{"compound": "monoclinic BiGaCl4", "space_group": "Cm, monoclinic", "method": "optB86b-vdW", "conventional cell volume (12 atoms) [Å³]": 344.8, "volume per atom [Å³]": 28.73}
{"compound": "YMnSi", "space_group": "P4/nmm", "method": "DFT (r2SCAN)", "conventional cell volume (Z = 2) [Å³]": 115.9, "volume per atom [Å³]": 19.31}
{"compound": "brookite TiO2", "space_group": "Pbca", "method": "DFT (r2SCAN)", "conventional cell volume (Z = 8) [Å³]": 257.3}
{"compound": "trigonal MgHg5Se2Te4", "space_group": "P3m1, trigonal", "method": "DFT-PBEsol", "remark": "doubtful", "conventional cell volume (Z = 1) [Å³]": 389.8, "volume per atom [Å³]": 32.48}
{"compound": "rhombohedral WB2 (tungsten diboride)", "space_group": "R-3m, rhombohedral", "method": "DFT (r2SCAN)", "conventional cell volume (hexagonal axes) [Å³]": 164.3, "number of formula units Z": 6}
{"compound": "tetragonal LaRh2SbP", "space_group": "P4/nmm, tetragonal", "method": "DFT (r2SCAN)", "conventional cell volume (10 atoms) [Å³]": 194.1}
{"compound": "monoclinic BaSr5As3", "space_group": "C2/c, monoclinic", "method": "DFT (r2SCAN)", "conventional cell volume (72 atoms) [Å³]": 2751}
{"compound": "Zr3NiPt2In2Sb", "space_group": "Imm2", "method": "DFT (r2SCAN)", "conventional cell volume [Å³]": 376.6, "number of atoms in the cell": 18}
{"compound": "tetragonal Lu2Pd4ZnSn", "space_group": "P4/mmm, tetragonal", "method": "DFT-PBE", "conventional cell volume (8 atoms) [Å³]": 146.3}
{"compound": "β-Ga2Se3", "space_group": "Cc", "method": "DFT-PBEsol", "conventional cell volume (Z = 4) [Å³]": 489.3, "volume per atom [Å³]": 24.47}
{"compound": "AcLuS3", "space_group": "Cmcm", "method": "OFR2", "conventional cell volume (20 atoms) [Å³]": 480.9}
{"compound": "monoclinic Ag2HgSnSTe3", "space_group": "Cm, monoclinic", "method": "DFT (r2SCAN)", "conventional cell volume [Å³]": 501.6, "number of atoms in the cell": 16}
{"compound": "tetragonal CaCdF4", "space_group": "I41/amd, tetragonal", "method": "DFT-PBEsol", "conventional cell volume (Z = 4) [Å³]": 315.9, "volume per atom [Å³]": 13.16}
{"compound": "tetragonal GeSeS", "space_group": "P4/mbm, tetragonal", "method": "DFT-PBEsol", "conventional cell volume [Å³]": 240.4, "number of atoms in the cell": 12}
{"compound": "monoclinic Ta2W4C3N3", "space_group": "Cm, monoclinic", "method": "DFT (r2SCAN)", "conventional cell volume [Å³]": 253.4, "number of formula units Z": 2}
{"compound": "monoclinic CrVTe4", "space_group": "P21/c, monoclinic", "method": "r2SCAN+rVV10", "conventional cell volume [Å³]": 304.6, "number of atoms in the cell": 12}
{"compound": "rhombohedral CdZn25OS25", "space_group": "R3, rhombohedral", "method": "DFT-PBEsol", "conventional cell volume (hexagonal axes, Z = 3) [Å³]": 2973}
{"compound": "tetragonal BaAl4", "space_group": "I4/mmm, tetragonal", "method": "DFT-PBEsol", "conventional cell volume [Å³]": 230.4, "number of formula units Z": 2}
{"compound": "tetragonal W2Pt6Cu3Ag", "space_group": "I4mm, tetragonal", "method": "DFT-PBEsol", "conventional cell volume (24 atoms) [Å³]": 343.8}
{"compound": "rhombohedral perovskite LaNiO3", "method": "DFT-PBEsol", "conventional cell volume (hexagonal axes, Z = 6) [Å³]": 328.2}
{"compound": "Ti2HfO5", "space_group": "Cm", "method": "DFT-PBEsol", "conventional cell volume [Å³]": 370.1, "number of formula units Z": 4}
{"compound": "β-magnesium pyrophosphate", "method": "DFT (r2SCAN)", "conventional cell volume [Å³]": 232.6, "number of formula units Z": 2}
{"compound": "Ga4B9N9S4", "space_group": "P3m1", "method": "r2SCAN+rVV10", "conventional cell volume (Z = 2) [Å³]": 696.8}
{"compound": "trigonal Al3P2As", "space_group": "P3m1, trigonal", "method": "PET-OMAD-S (machine-learned potential)", "conventional cell volume [Å³]": 127.5, "number of atoms in the cell": 6, "volume per atom [Å³]": 21.24}
{"compound": "monoclinic Hf3ZrS8", "space_group": "P2/m, monoclinic", "method": "PBE+D3(BJ)", "conventional cell volume (12 atoms) [Å³]": 259.0}
{"compound": "monoclinic Cu2SiTe3", "space_group": "Cm, monoclinic", "method": "DFT (r2SCAN)", "conventional cell volume (24 atoms) [Å³]": 628.3, "volume per atom [Å³]": 26.18}
{"compound": "rhombohedral Na4NiCo3O8", "space_group": "R-3m, rhombohedral", "method": "r2SCAN+U", "conventional cell volume (hexagonal axes) [Å³]": 453.1, "number of formula units Z": 3}
{"compound": "Ti2RuCu", "space_group": "P4/mmm", "method": "DFT (r2SCAN)", "conventional cell volume (Z = 1) [Å³]": 57.30}
{"compound": "SrHfCu4Al2", "space_group": "P-6m2", "method": "r2SCAN+SOC", "conventional cell volume (Z = 1) [Å³]": 141.4, "volume per atom [Å³]": 17.67}
{"compound": "trigonal MoCo3Si5", "space_group": "P3m1, trigonal", "method": "DFT (r2SCAN)", "conventional cell volume [Å³]": 117.6, "number of formula units Z": 1}
{"compound": "orthorhombic NiBi3", "space_group": "Pnma, orthorhombic", "method": "r2SCAN+rVV10", "conventional cell volume (Z = 4) [Å³]": 417.8, "volume per atom [Å³]": 26.11}
{"compound": "Ba6RuSn2", "space_group": "Fm-3m", "method": "r2SCAN+rVV10", "conventional cell volume (36 atoms) [Å³]": 1405, "volume per atom [Å³]": 39.04}